{"compound": "ZrRhPdCu", "space_group": "Pmmm, No. 47", "method": "r²SCAN", "E above hull [meV per atom]": 3, "E_coh per atom [eV atom⁻¹]": 5.44, "D(E_F) [per eV per atom]": 0.18, "band-structure Sommerfeld coefficient γ_band [mJ/(mol K²)]": 1.72, "calculated density [g/cc]": 10.04}
{"compound": "Sr7Mg5Cd12As16", "space_group": "C2/m, No. 12", "system": "element: Mg", "method": "a learned potential, harmonic, on a structure that the potential relaxed and DFT didn't", "ω_upper/ω_lower of the lowest phonon gap (MLIP, 1 if none)": 1.07, "vibrational zero-point energy calculated with a machine learning force field [meV per atom]": 25.0, "vibrational entropy at 298 K from a machine-learning potential [J/(mol K)]": 1560, "average vibrational frequency of Mg from a machine-learning potential [cm-1]": 195, "single-axis rms vibrational amplitude of magnesium at 298 K with a machine learning interatomic potential [Å]": 0.159}
{"compound": "SrSn4Se8", "space_group": "R-3m, No. 166", "method": "r2SCAN+rVV10", "C_V,m at 50 K [J/(mol K)]": 146, "C_V,m at 100 K [J/(mol K)]": 251, "C_V,m at 200 K [J/(mol K)]": 303, "C_V,m at 298 K [J/(mol K)]": 315, "C_V,m at 600 K [J/(mol K)]": 321, "C_V,m at 1000 K [J/(mol K)]": 324}
{"compound": "HfRh2", "space_group": "Cmmm", "method": "r²SCAN", "E above hull [meV per atom]": 6, "E_coh per atom [eV atom⁻¹]": 6.63, "D(E_F) [per eV per atom]": 0.58, "band-structure Sommerfeld coefficient γ_band [mJ/(mol K²)]": 4.08, "calculated density [g/cc]": 13.54, "ΔH_f (incl. SOC) [eV atom⁻¹]": -0.885}
{"compound": "Ti3Te4", "space_group": "R-3", "system": "-1% biaxial strain in the (0001) plane", "method": "PBEsol+DMFT", "linear specific heat coefficient γ [mJ/(mol K²)]": 19.866}
{"compound": "La4IrAg", "space_group": "F-43m", "method": "r²SCAN", "E above hull [meV per atom]": 13, "E_coh per atom [eV atom⁻¹]": 4.73, "D(E_F) [per eV per atom]": 1.02, "band-structure Sommerfeld coefficient γ_band [mJ/(mol K²)]": 14.46, "calculated density [g/cc]": 7.98, "ΔH_f (incl. SOC) [eV atom⁻¹]": -0.437}
{"compound": "SrMgGa", "space_group": "P4/nmm, No. 129", "method": "r²SCAN", "E above hull [meV per atom]": 0.0, "E_coh per atom [eV atom⁻¹]": 2.50, "D(E_F) [per eV per atom]": 0.55, "band-structure Sommerfeld coefficient γ_band [mJ/(mol K²)]": 3.87, "calculated density [g/cc]": 3.63}
{"compound": "NaPu4Br10", "space_group": "I4/m, No. 87", "method": "r2SCAN+U", "E above hull [meV per atom]": 0.0, "D(E_F) [per eV per atom]": 0.88, "band-structure Sommerfeld coefficient γ_band [mJ/(mol K²)]": 31.0, "calculated density [g/cc]": 6.21, "DOS at the Fermi level (SOC included) [per eV per atom]": 0.94}
{"compound": "Pt2NiCo3", "space_group": "C2/m", "method": "PBEsol+DMFT", "linear specific heat coefficient γ [mJ/(mol K²)]": 146.40}
{"compound": "La2Pd4AuSb3", "space_group": "P-4m2, No. 115", "method": "r²SCAN", "E above hull [meV per atom]": 9, "E_coh per atom [eV atom⁻¹]": 4.45, "D(E_F) [per eV per atom]": 0.36, "band-structure Sommerfeld coefficient γ_band [mJ/(mol K²)]": 8.4, "calculated density [g/cc]": 9.40, "ΔH_f (incl. SOC) [eV atom⁻¹]": -0.910}
{"compound": "Cu5Ga", "space_group": "R32", "method": "r²SCAN", "E above hull [meV per atom]": 0.0, "E_coh per atom [eV atom⁻¹]": 3.79, "D(E_F) [per eV per atom]": 0.28, "band-structure Sommerfeld coefficient γ_band [mJ/(mol K²)]": 3.90, "calculated density [g/cc]": 9.02}
{"compound": "BaSrFe2N6", "space_group": "Fm-3m", "method": "PBEsol+DMFT", "linear specific heat coefficient γ [mJ/(mol K²)]": 33.51}
{"compound": "ZnP", "space_group": "P-1, No. 2", "method": "r²SCAN", "E above hull [meV per atom]": 79, "E_coh per atom [eV atom⁻¹]": 2.65, "D(E_F) [per eV per atom]": 0.012, "band-structure Sommerfeld coefficient γ_band [mJ/(mol K²)]": 0.06, "calculated density [g/cc]": 4.39}
{"compound": "ordered Zr0.25Ti0.75Si", "space_group": "Pm, No. 6", "method": "r²SCAN", "E above hull [meV per atom]": 26, "E_coh per atom [eV atom⁻¹]": 5.62, "D(E_F) [per eV per atom]": 0.25, "band-structure Sommerfeld coefficient γ_band [mJ/(mol K²)]": 1.16, "calculated density [g/cc]": 4.64}
{"compound": "MgZrNi2", "space_group": "Fm-3m, No. 225", "method": "r²SCAN", "E above hull [meV per atom]": 39, "E_coh per atom [eV atom⁻¹]": 4.48, "D(E_F) [per eV per atom]": 0.57, "band-structure Sommerfeld coefficient γ_band [mJ/(mol K²)]": 5.40, "calculated density [g/cc]": 6.46}
{"compound": "W2Mo2CrN5", "space_group": "P3m1, No. 156", "system": "uniaxial strain ε = -1.5% along [0001]", "method": "PBEsol+DMFT", "linear specific heat coefficient γ [mJ/(mol K²)]": 30.59}
{"compound": "Sr2Ir3CuGe4", "space_group": "P-4m2, No. 115", "method": "r²SCAN", "E above hull [meV per atom]": 96, "E_coh per atom [eV atom⁻¹]": 4.98, "D(E_F) [per eV per atom]": 0.53, "band-structure Sommerfeld coefficient γ_band [mJ/(mol K²)]": 12.6, "calculated density [g/cc]": 9.74, "ΔH_f (incl. SOC) [eV atom⁻¹]": -0.538}
{"compound": "Ti2GeN", "space_group": "R-3m, No. 166", "method": "PBEsol+DMFT", "linear specific heat coefficient γ [mJ/(mol K²)]": 6.540}
{"compound": "BaB2C2", "space_group": "I4/mcm, No. 140", "method": "r²SCAN", "entropy of lattice vibrations at 50 K [J/(mol K)]": 7.5, "entropy of lattice vibrations at 100 K [J/(mol K)]": 22.5, "entropy of lattice vibrations at 200 K [J/(mol K)]": 50.5, "entropy of lattice vibrations at 298 K [J/(mol K)]": 75.0, "entropy of lattice vibrations at 600 K [J/(mol K)]": 136.5, "entropy of lattice vibrations at 1000 K [J/(mol K)]": 193.0}
{"compound": "Ba3Te2O9", "space_group": "R-3c, No. 167", "method": "r²SCAN", "entropy of lattice vibrations at 50 K [J/(mol K)]": 43, "entropy of lattice vibrations at 100 K [J/(mol K)]": 116, "entropy of lattice vibrations at 200 K [J/(mol K)]": 244, "entropy of lattice vibrations at 298 K [J/(mol K)]": 344, "entropy of lattice vibrations at 600 K [J/(mol K)]": 559, "entropy of lattice vibrations at 1000 K [J/(mol K)]": 729}
{"compound": "MgHf2Ni9", "space_group": "P4/mmm, No. 123", "method": "r²SCAN", "E above hull [meV per atom]": 38, "E_coh per atom [eV atom⁻¹]": 5.03, "D(E_F) [per eV per atom]": 0.39, "band-structure Sommerfeld coefficient γ_band [mJ/(mol K²)]": 10.9, "calculated density [g/cc]": 10.24, "ΔH_f (incl. SOC) [eV atom⁻¹]": -0.342}
{"compound": "Y2Cu5Zn5", "space_group": "Pmmm, No. 47", "method": "r²SCAN", "E above hull [meV per atom]": 42, "E_coh per atom [eV atom⁻¹]": 3.20, "D(E_F) [per eV per atom]": 0.49, "band-structure Sommerfeld coefficient γ_band [mJ/(mol K²)]": 13.8, "calculated density [g/cc]": 7.33}
{"compound": "Pt2Ga", "space_group": "P6_3/mmc, No. 194", "method": "r²SCAN", "E above hull [meV per atom]": 47, "E_coh per atom [eV atom⁻¹]": 5.26, "D(E_F) [per eV per atom]": 0.23, "band-structure Sommerfeld coefficient γ_band [mJ/(mol K²)]": 1.59, "calculated density [g/cc]": 16.96, "ΔH_f (incl. SOC) [eV atom⁻¹]": -0.487}
{"compound": "RuNb4S8", "space_group": "P6_3/mmc, No. 194", "method": "r²SCAN", "E above hull [meV per atom]": 0.0, "E_coh per atom [eV atom⁻¹]": 5.50, "D(E_F) [per eV per atom]": 0.25, "band-structure Sommerfeld coefficient γ_band [mJ/(mol K²)]": 7.8, "calculated density [g/cc]": 5.25}